Task: estimate the DFT (r2SCAN) result for Cr4GaC2As [P-6m2, No. 187].
Answer: magnetisation 0.009 T and spin polarisation at Fermi level 70 %

Q: What does DFT (r2SCAN) give for Nb6FeGa2 [P-62m, No. 189]?
A: The magnetisation is 0.031 T and the spin polarisation at Fermi level is 7 %.

Q: What does DFT (r2SCAN) give for VCr2Ru [F-43m, No. 216]?
A: The magnetisation is 0.23 T and the spin polarisation at Fermi level is 83 %.

Q: What does DFT (r2SCAN) give for Eu3BeO5 [Pnma]?
A: The magnetisation is 2.02 T and the spin polarisation at Fermi level is 100 %.